Computed values

Calculations on AlBS3 in Cmc21 with r2SCAN+rVV10 yield a linear pressure coefficient of E_g of -14.4 meV/GPa, a calculated volume deformation potential of the band gap a_V of 0.54 eV, a calculated derivative of the smallest direct gap with respect to ln V of 0.54 eV and a hydrostatic bulk modulus of 37.5 GPa.

Calculations on ordered Mg0.5Zn0.5SiO3 in C2/c with r2SCAN meta-GGA yield a linear pressure coefficient of E_g of 20.7 meV/GPa, a calculated volume deformation potential of the band gap a_V of -1.85 eV, a calculated derivative of the smallest direct gap with respect to ln V of -1.38 eV and a hydrostatic bulk modulus of 89.3 GPa.

Calculations on β-GaS in P63/mmc with r2SCAN+rVV10 yield a linear pressure coefficient of E_g of -154 meV/GPa, a calculated volume deformation potential of the band gap a_V of 4.55 eV, a calculated derivative of the smallest direct gap with respect to ln V of 0.48 eV and a hydrostatic bulk modulus of 29.6 GPa. As measured, GaS (P63/mmc) has a bulk modulus of 37 GPa.

With r2SCAN meta-GGA, we obtain for Na2NHSO3 in Pccn a linear pressure coefficient of E_g of 126 meV/GPa, a calculated volume deformation potential of the band gap a_V of -3.42 eV, a calculated derivative of the smallest direct gap with respect to ln V of -3.42 eV and a hydrostatic bulk modulus of 27.1 GPa.

With r2SCAN meta-GGA, we obtain for MgAl2O4 spinel a linear pressure coefficient of E_g of 49.8 meV/GPa, a calculated volume deformation potential of the band gap a_V of -10.0 eV, a calculated derivative of the smallest direct gap with respect to ln V of -9.99 eV and a hydrostatic bulk modulus of 201 GPa. Measurements on MgAl2O4 (Fd-3m) find a bulk modulus of 197.9 GPa (spinel, 298 K, adiabatic, from single-crystal constants).

Calculations on C6H14O2S2 in P-1 with r2SCAN+rVV10 yield a linear pressure coefficient of E_g of -66.4 meV/GPa, a calculated volume deformation potential of the band gap a_V of 0.80 eV, a calculated derivative of the smallest direct gap with respect to ln V of 0.77 eV and a hydrostatic bulk modulus of 12.1 GPa.

With r2SCAN+rVV10, we obtain for GaTeSe2 in Pm a linear pressure coefficient of E_g of -8.2 meV/GPa, a calculated volume deformation potential of the band gap a_V of 0.18 eV, a calculated derivative of the smallest direct gap with respect to ln V of 0.18 eV and a hydrostatic bulk modulus of 21.9 GPa.

With r2SCAN+U, we obtain for Ba2Mn2F11 in P32 a linear pressure coefficient of E_g of -22.8 meV/GPa, a calculated volume deformation potential of the band gap a_V of 0.91 eV, a calculated derivative of the smallest direct gap with respect to ln V of 0.91 eV, a logarithmic derivative of the magnetic moment with respect to volume of 0.04 and a hydrostatic bulk modulus of 40.0 GPa.